Simulation summary

With r2SCAN+rVV10, we obtain for Pm-3m VRh3(110) on Ia-3 Y2O3(110) a shortest distance across of 1.81 Å and an interface dipole of 2.41 eV.
Calculations on ordered SrTe0.25S0.75 (#166) (T/K = 600) with r2SCAN+rVV10 yield a cubic forces at classical thermal displacements percent of harmonic of 26, a four phonon percent of heat carrying phonons scattering of 13 and a tunnelling percent of conductivity of 7.